cubic Yb₃InC [Pm3̄m]
functional: DFT (r2SCAN)
position of the reflectivity dip: 740 nm
dip reflectivity R_dip: 30 %

cubic ZrPdNiGe [F4̄3m]
functional: DFT (PBEsol)
remark: without LO-TO splitting
highest-frequency Γ mode without LO–TO splitting: 187 cm-1

monoclinic Ba₃Sr₂Ca₂ [C2/m]
functional: DFT (r2SCAN)
5d-projected local density of states at the Fermi level per eV per barium atom: 0.64
4d-projected local density of states at the Fermi level per eV per strontium atom: 0.44
3d-projected local density of states at the Fermi level per eV per calcium atom: 0.32

rhombohedral BeHg₂ZnTe₄ [R3m]
functional: vdW-DF2
bulk modulus K: 32 GPa

rhombohedral Cd₅SeTe₄ [R3m]
functional: Stillinger-Weber (force field)
bulk modulus K: 45 GPa

monoclinic BiTeSe [C2/m]
functional: r²SCAN with spin–orbit coupling
remark: The undoped crystal's own electrons and holes change the coefficient by 10 μV/K or more up to 10¹⁹ per cm³ at 300 K, up to 10²⁰ at 600 K and up to 10²⁰ at 900 K, and the second set's often at heavier doping and lower temperature too. Those values, of which some even have their sign reversed, hang on the gap, and on giving electrons and holes the same relaxation time. r2SCAN usually makes a gap too narrow. HSE06 gives these bands a gap of 0.04 eV
Seebeck coefficient α (undoped, direction of maximum σ, T = 300 K): 179 uV/K
Seebeck coefficient α (undoped, direction of maximum σ, T = 600 K): -170 uV/K
Seebeck coefficient α (undoped, direction of maximum σ, T = 900 K): -173 uV/K
intrinsic Seebeck coefficient along the second most conductive axis at room temperature: -94 uV/K
intrinsic Seebeck coefficient along the second most conductive axis at 600 K: 179 uV/K
intrinsic Seebeck coefficient along the second most conductive axis at 900 K: 145 uV/K

monoclinic CdBrF [P2₁/m]
functional: r²SCAN+rVV10 shifted to the HSE06 gap
n (λ = 589 nm, E at 27° to a): 1.81
refractive index at 52° from [001] at a wavelength of 589 nm: 1.87
nb(589 nm): 1.87

AgHg2InS4 [I-42m], +2% uniaxial strain along [001]
functional: DFT (PBEsol)
lowest zone-centre optic mode frequency (negative when imaginary): 30.51 cm-1